We ran rev-vdW-DF2 on perovskite YTiO3 and found that its net moment per formula unit is 1.0 μB.
When LaThN2Br (space group I4mm) is calculated with r2SCAN+rVV10, the net moment per formula unit is 0.00 μB.
When LiCuMgSiO4 (space group Pc) is calculated with r2SCAN meta-GGA, the net moment per formula unit is 0.00 μB.
When ScAsSe2S (space group P6_3/m) is calculated with r2SCAN+rVV10, the net moment per formula unit is 0.00 μB.
We ran r2SCAN meta-GGA on La2ScNi2 (space group R-3) and found that its net moment per formula unit is 0.00 μB.
When Mg2In2Se5 (space group P-3m1) is calculated with r2SCAN+rVV10, the net moment per formula unit is 0.00 μB.
We ran HSE06+D3 on K2SeS4 (space group C2/m) and found that its net moment per formula unit is 0.00 μB.
When Ca2AlCrF10 (space group P-1) is calculated with MS0 (remark: another spin order may be lower), the net moment per formula unit is 3.00 μB.